amorphous As50Sb12Sn8Te30 | r2SCAN+rVV10 (remark: a learned potential made the glass; its conductivities tend to be high) | minimum thermal conductivity κ_min at room temperature from the Cahill model: 0.30 W/(m·K) | high-temperature amorphous limit of thermal conductivity (Cahill–Pohl): 0.30 W/(m·K) | longitudinal sound velocity vl: 2.50 km s⁻¹ | shear wave speed: 1.36 km s⁻¹
a-TaBiTiOx (Ta:Bi:Ti = 50:34:16) | r2SCAN+rVV10 (remark: a learned potential made the glass) | minimum thermal conductivity κ_min at room temperature from the Cahill model: 0.68 W/(m·K) | high-temperature amorphous limit of thermal conductivity (Cahill–Pohl): 0.72 W/(m·K) | longitudinal sound velocity vl: 3.63 km s⁻¹ | shear wave speed: 1.94 km s⁻¹